Calculated properties

CuPtO2 (#47) by r2SCAN → magnitude of m_s(Cu) with SOC 0.42 μ_B
Rb3Pa2H2O5 (I4/mmm) by r2SCAN → magnitude of m_s(Pa) with SOC 0.34 μ_B, total m_s (with SOC) 0.86 μB per formula unit
Ca2VPt4Ge3 (#115) by r2SCAN → magnitude of m_s(V) with SOC 1.63 μ_B
KPu(AsO4)2 (#12) by r2SCAN → magnitude of m_s(Pu) with SOC 2.60 μ_B, total m_s (with SOC) 2.85 μB per formula unit
CoPt3 (P4/mmm) by r2SCAN → magnitude of m_s(Co) with SOC 2.23 μ_B, total m_s (with SOC) 2.89 μB per formula unit
MgPaPuO6 (#163) by r²SCAN+U → magnitude of m_s(Pu) with SOC 2.59 μ_B, total m_s (with SOC) 2.84 μB per formula unit
Pu(SO4)2 (#146) by r²SCAN+U → magnitude of m_s(Pu) with SOC 3.42 μ_B, total m_s (with SOC) 3.84 μB per formula unit
CaSnVF6 (#163) by r²SCAN+U → magnitude of m_s(V) with SOC 2.28 μ_B, total m_s (with SOC) 3.00 μB per formula unit
double perovskite La2CuIrO6 (#2) by r2SCAN → magnitude of m_s(Cu) with SOC 0.58 μ_B
FeTi4Te8 (C2/m) by r²SCAN+rVV10 → magnitude of m_s(Fe) with SOC 3.07 μ_B, total m_s (with SOC) 0.54 μB per formula unit
RbNpSnTe3 (#11) by r²SCAN+rVV10 → magnitude of m_s(Np) with SOC 3.70 μ_B, total m_s (with SOC) 3.88 μB per formula unit
Cm2(CN2)3 (#12) by r2SCAN → Cm spin moment magnitude (with SOC) 6.28 μ_B
KTlMn2Br6 (C2/c) by r²SCAN+U+rVV10 → magnitude of m_s(Mn) with SOC 4.40 μ_B
BaSrAmSbO6 (#2) by r2SCAN → magnitude of m_s(Am) with SOC 5.15 μ_B, total m_s (with SOC) 5.83 μB per formula unit
Na3Sc2PaS6 (C2/m) by r2SCAN → magnitude of m_s(Sc) with SOC 0.17 μ_B, magnitude of m_s(Pa) with SOC 0.87 μ_B
Bi2NiMnO6 (C2/c) by r²SCAN+U → magnitude of m_s(Ni) with SOC 1.67 μ_B, magnitude of m_s(Mn) with SOC 2.72 μ_B, total m_s (with SOC) 4.99 μB per formula unit
BaSrMnTe3 (Pnma) by r²SCAN+rVV10 → magnitude of m_s(Mn) with SOC 4.29 μ_B
Pu2Mo3Si4 (P21/c) by r2SCAN → magnitude of m_s(Pu) with SOC 4.36 μ_B, total m_s (with SOC) 9.08 μB per formula unit
Mn3Ir (#123) by r2SCAN → magnitude of m_s(Mn) with SOC 3.67 μ_B, total m_s (with SOC) 3.71 μB per formula unit
CaFeTeO6 (#149) by r²SCAN+U → magnitude of m_s(Fe) with SOC 3.39 μ_B, total m_s (with SOC) 4.00 μB per formula unit
Cs2LaPuS4 (#10) by r²SCAN+rVV10 → magnitude of m_s(Pu) with SOC 4.57 μ_B, total m_s (with SOC) 4.85 μB per formula unit
Y2Sc3Sn2 (C2/m) by r2SCAN → magnitude of m_s(Sc) with SOC 0.35 μ_B
FeTa4Te4 (Pbam) by r²SCAN+rVV10 → magnitude of m_s(Fe) with SOC 1.41 μ_B
Rb2NpSe3 (#12) by r²SCAN+rVV10 → magnitude of m_s(Np) with SOC 2.91 μ_B